DFT results

- lanthanum copper iridium oxide (La2CuIrO6) (#2): r2SCAN+rVV10 magnetic moment 2.0 μB/formula unit
- zinc platinum oxide (ZnPt3O7) (#173): r²SCAN magnetic moment 0.00 μB/formula unit
- intermetallic CrMo2Pt6Zn3 (#65): PBEsol (remark: not the ground state) magnetic moment 1.25 μB/formula unit
- intermetallic W5Mn (#65): r²SCAN magnetic moment 2.07 μB/formula unit
- BaAl2ZrO6 (I4/mmm): r²SCAN magnetic moment 0.00 μB/formula unit
- SrMgZnP2 (P3m1): LAK magnetic moment 0.00 μB/formula unit
- iron titanium oxide (Fe2TiO5) (#63): r²SCAN magnetic moment 0.00 μB/formula unit
- intermetallic Co2FeAl (#123): PBEsol magnetic moment 5.09 μB/formula unit